Compound, Symmetry, System, Functional, Result, expt.
K4Ti3O8, R-3m, -, r²SCAN, ρ_calc 2.61 g cm⁻³; formation energy with respect to competing phases 50 meV per atom; crystal binding energy relative to isolated atoms 5.44 eV atom⁻¹, -
CoVO4, R-3, -, r2SCAN+U, highest Γ-point phonon frequency without LO–TO splitting 1103 cm⁻¹; position of the strongest IR band 673 cm⁻¹; IR intensity ratio I_max/ΣI 49 %; band strength A of the most intense infrared absorption 2453 km/mol per formula unit; summed intensity of all IR-active modes per unit volume 69.89 km/mol per Å³, -
Co3V3O8, R-3m, -, r²SCAN, heat of formation -2.04 eV atom⁻¹, -
ZrOsZn, Cmcm, -, "a learned potential, which relaxed it where DFT didn't", MLFF-relaxed volume 16.92 Å³ per atom; energy of formation from structural optimisation using only a machine-learning force field -0.292 eV atom⁻¹; ML-potential energy above competing phases at the potential's own optimised structure 140 meV per atom, -
BaP2O5F2, C2, -, r²SCAN, ρ_calc 3.03 g cm⁻³; crystal binding energy relative to isolated atoms 5.28 eV atom⁻¹, -
PrZr3F15, R3m, -, "r2SCAN, of the electrons alone, at long wavelengths", optical refractive index 1.560; double refraction 0.001, -
AlB2-type MgB2, P6/mmm, -, GGA-PBEsol, product of resistivity and electron mean free path in the ab plane 8.312 10⁻¹⁶ Ω m²; out-of-plane (c-axis) ρλ product 10.64 10⁻¹⁶ Ω m², -
Li2AuAl3, P3m1, "wavelength: 300, thickness: 10", "PBEsol, from the optical spectrum", plasma frequency of the Drude term 5.53 eV, -
ThZrBi, I4/mmm, -, r2SCAN+rVV10, heat of formation -0.53 eV atom⁻¹, -
Sc4OsCl4, C2/c, -, r²SCAN, magnetic moment per atom 0.00 μB/atom, -
B2S3, P-6c2, -, r2SCAN+rVV10, ρ_calc 1.81 g cm⁻³; formation energy with respect to competing phases 31 meV per atom; crystal binding energy relative to isolated atoms 4.81 eV atom⁻¹, "B2S3 (phase not stated): density = 1.93 g/cm³, cohesive energy = 4.4 eV per atom (heats of formation)"
zinc-blende AlP, F-43m, "+2.4% biaxial strain in the (001) plane, other dimensions held", HSE06@PBE, calculated E_gap 2.24 eV, unstrained AlP (F-43m): band gap = 2.42 eV (298 K)